crystal; space group; method; remark; result
tetragonal PtCrO4; I41md; DFT (r2SCAN); -; unit cell volume (Z = 4) 244.3 Å³
orthorhombic Co2Pd3Pt3; Fmmm; DFT (r2SCAN); -; unit cell volume (32 atoms) 459.1 Å³
triclinic Rb5Co2F12; P-1; r²SCAN+U; -; unit cell volume (Z = 1) 337.2 Å³
Y2PtAl; Amm2; PET-MAD-S 1.6 (machine-learned potential); -; unit cell volume (8 atoms) 190.8 Å³
Bi2VTe5; P-1; r²SCAN+rVV10; -; unit cell volume (32 atoms) 1041 Å³
GaSnBi; Cm; DFT (LDA); doubtful: the k-mesh, or the interpolation on it, may be too coarse; "unit cell volume 148.1 Å³; number of formula units Z 2"
ScPt2Cu; Pmmm; DFT (r2SCAN); -; "unit cell volume (4 atoms) 61.16 Å³; volume per atom 15.29 Å³"
PbCdSn2Te4; C2/m; PET-OMat-S (machine-learned potential); -; "unit cell volume 520.3 Å³; number of formula units Z 2; volume per atom 32.52 Å³"
monoclinic BaOCl; C2/m; HSE06+D3; -; "unit cell volume 287.8 Å³; number of atoms in the cell 12"
rhombohedral Y3Ag2Al7; R-3m; DFT (r2SCAN); -; unit cell volume (hexagonal axes, 36 atoms) 696.6 Å³
orthorhombic Rh4AgLi; Pmmm; DFT (r2SCAN); -; "unit cell volume 84.05 Å³; number of atoms in the cell 6"
orthorhombic Sc6Li2CdGa3; Immm; DFT-PBEsol; -; "unit cell volume 454.9 Å³; number of formula units Z 2"
tetragonal SnGeSe2; P4/mmm; PET-MAD-S 1.6 (machine-learned potential); -; "unit cell volume 100.0 Å³; number of formula units Z 1"
rhombohedral Ag2Sr(CO3)2; R-3m; DFT (r2SCAN); -; "unit cell volume (hexagonal axes) 451.8 Å³; number of atoms in the cell 33"
cubic Zr4Ir7Ge6; Im-3m; DFT-PBEsol; -; "unit cell volume (Z = 2) 539.5 Å³; volume per atom 15.87 Å³"
monoclinic NbSiO4; P21; DFT (r2SCAN); -; "unit cell volume (72 atoms) 937.4 Å³; volume per atom 13.02 Å³"
monoclinic Ni8CoRh15O32; Cm; r²SCAN+U; -; "unit cell volume (112 atoms) 1229 Å³; volume per atom 10.97 Å³"
CaNi(SeO3)2; P21/m; r²SCAN+U; -; "unit cell volume 254.4 Å³; number of atoms in the cell 20; volume per atom 12.72 Å³"
cubic BaSrRu2O6; Fm-3m; DFT-PBEsol; -; unit cell volume (40 atoms) 492.8 Å³
monoclinic CsH2As; C2; PET-MAD-S 1.6+D3(BJ) (machine-learned potential); -; unit cell volume (8 atoms) 183.4 Å³
cubic FeGa; Pm-3m; HISS; -; unit cell volume (2 atoms) 28.40 Å³
monoclinic RhIrI4Cl2; C2; r²SCAN+rVV10; -; "unit cell volume 486.2 Å³; number of formula units Z 2"
cubic TiVMoPt; F-43m; SG4; -; "unit cell volume (16 atoms) 231.5 Å³; volume per atom 14.47 Å³"
TaW4Ru; Cmm2; MACE-MPA-0 (machine-learned potential); -; "unit cell volume 192.6 Å³; number of formula units Z 2"